DFT results

| Compound | Space group | System | Functional | Remark | Result |
|---|---|---|---|---|---|
| rhombohedral CaAl2GeO6 | R-3, no. 148 | - | r2SCAN meta-GGA | - | electron mass m* in the basal (ab) plane 0.45 m₀; electron m* (∥ c) 0.52 m₀ |
| Mg4ZnSe5 | R3m | - | r2SCAN+rVV10 | - | one-dimensional rms displacement of Mg atoms at 298 K 0.124 angstrom; one-dimensional rms displacement of Zn atoms at 298 K 0.123 angstrom; one-dimensional rms displacement of Se atoms at 298 K 0.113 angstrom |
| Mg(0001)/ZrSiS(001) | - | - | r2SCAN+rVV10 | - | ideal work of separation 0.762 J m⁻²; minimum distance across the interface d_min 2.45 angstrom; work function difference (Mg minus ZrSiS) -0.951 eV |
| cubic Mg4Rh7Sb6 | Im-3m, no. 229 | - | r2SCAN meta-GGA | - | unscreened Drude plasma energy 2.47 eV; first (lowest) plasmon energy 18.09 eV; solar absorptivity of the opaque material 46 %; luminous transmittance of a 10 nm thick film 20 %; mean ε2 over 800–2500 nm (interband only, no Drude term) 26 |
| trigonal Cs2SrMnBr6(10-10) surface | P-3m1, no. 164 | 6.7 Å thick | HISS | - | magnetic moment per atom 0.50 Bohr magnetons per atom |
| melt-quenched amorphous Ge46Te14S40 | - | - | r2SCAN+rVV10 | a learned potential made the glass; this method failed its lab check; its conductivities tend to be low | vibrational thermal conductivity at 100 K in the Allen–Feldman model 0.181 W/(m·K); vibrational thermal conductivity at 150 K in the Allen–Feldman model 0.197 W/(m·K); vibrational thermal conductivity at 200 K in the Allen–Feldman model 0.204 W/(m·K); vibrational thermal conductivity at 250 K in the Allen–Feldman model 0.208 W/(m·K); vibrational thermal conductivity at 400 K in the Allen–Feldman model 0.213 W/(m·K); vibrational thermal conductivity at 500 K in the Allen–Feldman model 0.214 W/(m·K) |
| cubic K2USnO6 | Fm-3m, no. 225 | - | r2SCAN shifted to the HSE06 gap | - | E_onset (direct absorption, α = 10/μm) 4.51 eV; direct contribution to the absorption coefficient at 589 nm 0.00 per μm; ideal PCE at 0.5 μm absorber thickness (direct transitions only) 0.0 % |
| cubic Ag3NbSe4 | P-43m, no. 215 | - | r2SCAN meta-GGA | - | lowest q = 0 optical phonon frequency ν_opt (minus sign if imaginary) 38.19 cm-1; Tr(κL)/3 at 300 K 1.955 W/(m·K); average lattice thermal conductivity of the isotopically pure crystal at 300 K 1.961 W/(m·K) |
| tetragonal Ba6Fe25S27 | P-4m2, no. 115 | - | r2SCAN shifted to the HSE06 gap | - | n∞ 3.30; electronic part of the relative permittivity (εel) 10.9; refractive index at 589 nm 2.88; birefringence in the long-wavelength limit 0.063; Δn at 589 nm 0.915; E_onset (direct absorption, α = 1/μm) 1.04 eV |
| cubic ordered BaTa0.5Nb0.5O3 | Fm-3m, no. 225 | - | r2SCAN meta-GGA | - | modulus of rigidity (G) 87.3 GPa; Young modulus 224 GPa; Poisson's ratio 0.28; mass density 7.77 g/cm³; B 172 GPa |
| triclinic C17H11N3 | P-1, no. 2 | - | r2SCAN+rVV10 | - | E_hull 233 meV per atom; cohesive energy (E_coh) 5.45 eV atom⁻¹; mass density 1.42 g/cm³ |
| La2Cu3Ag | Fmmm | - | r2SCAN meta-GGA | - | absorption cross section per unit volume of a small sphere in water from 400 to 700 nm 29 μm²/μm³; absorption cross section per unit volume of a small sphere in water from 700 to 1350 nm 3.1 μm²/μm³ |
| tetragonal AcPaSi2O8 | I-4m2, no. 119 | - | r2SCAN meta-GGA | - | shortest Si–O bond length 1.63 angstrom; shortest Pa–O bond length 2.34 angstrom; shortest Ac–O bond length 2.45 angstrom |
| Pd2Ga contact on Ge(001) | - | - | r2SCAN with HSE06 band edges | this method failed its lab check | n-type SBH 0.58 eV; p-type SBH 0.07 eV |
| tetragonal SiTe2 | P41212, no. 92 | - | r2SCAN meta-GGA | doubtful: two programs disagree under PBEsol | cell volume per atom 34.2 A^3/atom |
| cubic Na3LaO3 | Pm-3m, no. 221 | - | QSGW with the vertex | - | quasiparticle band gap from QSGW including vertex corrections 4.03 eV; minimum direct band gap from QSGW with vertex corrections 4.03 eV |